DFT results

formula & space group & method & result & expt. \\
\hline
Ba1 Ge1 Pd2 & Pmmn & r²SCAN+rVV10 & modulus of elasticity in shear 19 GPa; Young's modulus (Y) 51 GPa & - \\
C1 Cr4 Ga2 N1 & P-3m1 & r2SCAN meta-GGA & modulus of elasticity in shear 105 GPa; Young's modulus (Y) 254 GPa; Poisson ratio (ν) 0.21; D$_{calc}$ 6.66 g cm⁻³; K 143 GPa; Ranganathan–Ostoja-Starzewski anisotropy index 0.09 & - \\
defect chalcopyrite cadmium gallium telluride & I-4 & r²SCAN+rVV10 & modulus of elasticity in shear 18 GPa; Young's modulus (Y) 46 GPa & - \\
B2 C1 Ni2 Zr1 & I4/mmm & r2SCAN meta-GGA & modulus of elasticity in shear 82 GPa; Young's modulus (Y) 219 GPa & - \\
Ca2ZrTiSi2O10 & P-1 & r2SCAN meta-GGA & modulus of elasticity in shear 71 GPa; Young's modulus (Y) 180 GPa & - \\
Al3 Cu1 Nb2 & P4$_{3}$32 & r2SCAN meta-GGA & modulus of elasticity in shear 124 GPa; Young's modulus (Y) 297 GPa & - \\
Sc3Al2B2 & Cmmm & r2SCAN meta-GGA & modulus of elasticity in shear 93 GPa; Young's modulus (Y) 218 GPa & - \\
tricalcium aluminate (Ca$_{3}$Al$_{2}$O$_{6}$) & I4/mmm & r2SCAN meta-GGA & modulus of elasticity in shear 79.2 GPa; Young's modulus (Y) 202 GPa; Poisson ratio (ν) 0.28; D$_{calc}$ 3.56 g cm⁻³; K 149 GPa; Ranganathan–Ostoja-Starzewski anisotropy index 2.1 & Ca3Al2O6 (Pa-3): Young's modulus 145 GPa; Ca3Al2O6 (cubic, Pa-3): density 3.06 g/cm³ \\